Crystal & Symmetry & Case & Functional & Remark & Result \\
\hline
cadmium palladium fluoride (CdPdF6) & R-3 & hole self-trapping & DFT (r2SCAN) & - & trapping energy 0.60 eV; level above valence band 1.39 eV; distortion energy 0.79 eV; hopping barrier 0.19 eV \\
C4H5AgN2 & P2_1/c & self-localized electron & r²SCAN+rVV10 & - & trapping energy 0.44 eV; level below conduction band 1.28 eV; distortion energy 0.84 eV; hopping barrier 0.37 eV \\
Ca11Al14O32 & C2 & self-trapped electron & DFT (r2SCAN) & no self-trapped carrier was found & trapping energy 0.00 eV \\
trirutile zinc antimonate & - & self-localized electron & DFT (r2SCAN) & no self-trapped carrier was found & trapping energy 0.00 eV \\
orthorhombic silicon monophosphide & Cmc2_1 & hole self-trapping & r²SCAN+rVV10 & no self-trapped carrier was found & trapping energy 0.00 eV \\
Sr2PO3N & Pnma & hole self-trapping & DFT (r2SCAN) & - & trapping energy 0.71 eV; level above valence band 1.87 eV; distortion energy 1.16 eV; hopping barrier 0.33 eV \\
Ca3WO6 & P21/c & self-trapped hole & DFT (r2SCAN) & - & trapping energy 0.90 eV; level above valence band 2.24 eV; distortion energy 1.34 eV; hopping barrier 0.42 eV \\